Calculated properties

Calculations on rhombohedral BiAlO3 (R3c) (start: r²SCAN, carriers: electrons) with G0W0@r²SCAN yield an electron effective mass m* from single-shot GW along the axis of smallest mass of 0.48 mₑ, a G0W0 electron effective mass along the heaviest direction of 0.49 mₑ, a conduction-band density of states mass from G₀W₀ of 0.99 mₑ, an assured DOS mass m_d* for electrons from G₀W₀ of 0.99 mₑ, a N_v*K* (electrons, G_0W_0) of 2.9 and an assured n-type complexity factor calculated with G0W0 of 2.9.